Calculated properties

At the DFT-r2SCAN level, tetragonal lanthanum diarsenide in I41/amd shows an ε″ (interband, 0.5 eV) of 47, an ε″ (interband, 0.75 eV) of 23, an ε″ (interband, 1 eV) of 19, an ε″ (interband, 1.25 eV) of 19, an ε″ (interband, 1.5 eV) of 13 and an ε″ (interband, 2 eV) of 10.

According to DFT-PBEsol, Fe3CoPtNi7 in Pmmm (+1% biaxial strain in the (001) plane) has a longest Fe–neighbour distance in the first coordination sphere of 2.565 angstrom and a strain along the (001) plane normal of -1.182 %.

According to PBEsol+SOC, L10 PtZn has a λ_e-ph of 0.15, a partial λ of the lowest three phonon branches relative to λ_tot of 78 %, a superconducting transition temperature of 0.00 K, a T_c^aniso of 0.00 K, a renormalized Sommerfeld coefficient γ_0(1 + λ_ep) of 1.2 mJ/(K² mol of formula units) and a N_↑(E_F) + N_↓(E_F) of 0.22 per eV per atom.

At the DFT-r2SCAN level, hexagonal ZrFe6P4(0001) surface in P-6m2 (Fe3P3-terminated, with ZrFe3P beneath) shows a WF of 4.98 eV.

According to HSE06+SOC, holes in Pb3O4 in P42/mbc has a maximum PF/τ at 300 K of 14 ×10¹⁰ W/(m K² s), a maximum PF/τ at 600 K of 26 ×10¹⁰ W/(m K² s) and a maximum PF/τ at 900 K of 31 ×10¹⁰ W/(m K² s).

According to DFT-r2SCAN, Ba3SrPd in Pm-3m has a mean Bader charge on barium atoms of 0.85 e, a mean Bader charge on strontium atoms of -0.83 e and a mean Bader charge on palladium atoms of -1.72 e.

At the optPBE-vdW level, tetragonal RhPt2Zn(100) surface in I4/mmm (film 3.8 angstroms in thickness) (remark: doubtful: it includes the strain energy of another functional's geometry) shows an E_surf of 1.83 J/m^2.

According to r²SCAN+rVV10, tetragonal hafnium diantimonide(110) surface in P4/nmm has an E_surf of 0.82 J/m^2.

According to DFT-r2SCAN, LaCoC2 in P4/nmm has a DOS near E_F (about ±0.2 eV) of 0.224 states/eV per atom.

At the DFT-r2SCAN level, NbCrB2 in Amm2 shows a 400–700 nm absorption cross section per volume of a sphere in water in the small-particle limit of 12 μm²/μm³ and a 700–1350 nm absorption cross section per volume of a sphere in water in the small-particle limit of 5.5 μm²/μm³.

At the DFT-r2SCAN level, monoclinic Y8Ni2S in C2/m shows a 4d-projected local density of states at the Fermi level per eV per yttrium atom of 0.77, a 3d-projected local density of states at the Fermi level per eV per nickel atom of 0.23 and a 3p-projected local density of states at the Fermi level per eV per sulfur atom of 0.042.

According to r²SCAN with HSE06 band edges, the O self-interstitial (O_i) in moganite (silicon(IV) oxide) has a number of singly occupied orbitals in the +1 charge state of 1, a number of singly occupied orbitals in the 0 charge state of 0.00, a number of singly occupied orbitals in the -1 charge state of 1 and a number of singly occupied orbitals in the -2 charge state of 0.00.